We ran DFT (r2SCAN) on LaBiSb2O8 in C2 and found that its volume of the conventional unit cell is 329.8 Å³ and its number of atoms in the cell is 24.
We ran HSE06+D3 on chalcopyrite ZnSnAs2 and found that its unit cell volume is 390.6 Å³ and its number of atoms in the cell is 16.
When hcp Mg is calculated with PBE+D3, the cell volume (2 atoms) is 43.44 Å³.
We ran DFT (PBEsol) on Pd3PtGe2 in #15 (remark: doubtful: it relaxed to a cell whose proportions differ from the given one's by over 8%) and found that its cell volume V (Z = 4) is 369.0 Å³.
We ran r2SCAN+rVV10 on CuS2 in #5 and found that its cell volume (Z = 4) is 214.6 Å³ and its volume per atom is 17.88 Å³.
When NH4Ga4F12 in #156 is calculated with DFT (r2SCAN), the cell volume is 704.3 Å³ and the number of formula units Z is 3.
We ran PET-OMat-S+D3(BJ) (machine-learned potential) on CdHgZn4S6 in #156 and found that its unit cell volume is 256.5 Å³ and its number of atoms in the cell is 12.
We ran DFT (r2SCAN) on SrGe2 in #131 and found that its unit-cell volume is 307.2 Å³ and its number of formula units Z is 4.
When Nb3HfO8 in #21 is calculated with DFT (PBEsol), the unit-cell volume (Z = 2) is 293.1 Å³ and the volume per atom is 12.21 Å³.
When PtSi2 in Pnnm is calculated with DFT (r2SCAN), the unit cell volume (Z = 2) is 95.94 Å³ and the volume per atom is 15.99 Å³.
We ran PET-OMAD-S (machine-learned potential) on In3GaN4 in #115 and found that its unit cell volume is 115.3 Å³, its number of formula units Z is 1 and its volume per atom is 14.41 Å³.
When SnSi2CGe2 in #156 is calculated with rev-vdW-DF2, the volume of the conventional unit cell (Z = 1) is 110.4 Å³ and the volume per atom is 18.40 Å³.
We ran r2SCANh on cubic TiBr4 and found that its volume of the unit cell is 1516 Å³ and its number of formula units Z is 8.
When ZrSi4 in Cmcm is calculated with DFT (r2SCAN), the unit cell volume (20 atoms) is 366.8 Å³.
When BaSrBiInO6 in #216 is calculated with DFT (r2SCAN), the unit cell volume (40 atoms) is 592.4 Å³.
We ran OFR2 on AgAsSe2 in #166 and found that its cell volume V (hexagonal axes) is 249.5 Å³ and its number of formula units Z is 3.
We ran hybrid DFT (HSE06) on ZnAl2SnAs4 in #121 and found that its unit cell volume (16 atoms) is 386.5 Å³ and its volume per atom is 24.16 Å³.
When FeAlGe in #107 is calculated with SCAN, the unit cell volume is 77.15 Å³ and the number of formula units Z is 2.
We ran PET-MAD-S 1.6 (machine-learned potential) on IrTe2 in #12 and found that its unit-cell volume (Z = 6) is 439.1 Å³.
We ran DFT (r2SCAN) on BaMg2Au in #160 and found that its unit cell volume (hexagonal axes) is 363.0 Å³ and its number of atoms in the cell is 12.
When MnRhNiSn in #216 is calculated with RPBE, the unit cell volume (Z = 4) is 247.5 Å³.
We ran PBE+U on Tl3FeF6 in #225 and found that its unit cell volume (Z = 4) is 781.2 Å³.
We ran DFT (r2SCAN) on Ni3PtN in Pm-3m and found that its unit-cell volume is 53.65 Å³ and its number of formula units Z is 1.
When orthorhombic perovskite ScAlO3 is calculated with DFT (PBEsol), the conventional cell volume (Z = 4) is 185.5 Å³ and the volume per atom is 9.277 Å³.
When AuGe in Fddd is calculated with DFT (r2SCAN), the unit cell volume is 607.4 Å³, the number of formula units Z is 16 and the volume per atom is 18.98 Å³.
When Ba4Au2AsP in P2/m is calculated with DFT (r2SCAN), the unit cell volume is 299.4 Å³ and the number of formula units Z is 1.
We ran r2SCAN+U on Ni2GaOF5 in #109 and found that its unit cell volume is 784.8 Å³, its number of atoms in the cell is 72 and its volume per atom is 10.90 Å³.
When FeSbO3 in #54 is calculated with DFT (r2SCAN), the volume of the conventional unit cell is 276.6 Å³ and the number of formula units Z is 4.
When Ba2CaZr3O9 in #65 is calculated with DFT (PBEsol), the volume of the unit cell (Z = 2) is 429.7 Å³.
When CsBa6Ru5O18 in #164 is calculated with r2SCAN+rVV10, the unit cell volume (30 atoms) is 468.6 Å³.
We ran optB86b-vdW on MgBe2SeS2 in Cc and found that its volume of the conventional unit cell is 429.2 Å³, its number of formula units Z is 4 and its volume per atom is 17.89 Å³.
When NbGe in #198 is calculated with DFT (PBEsol), the unit cell volume (Z = 4) is 132.6 Å³.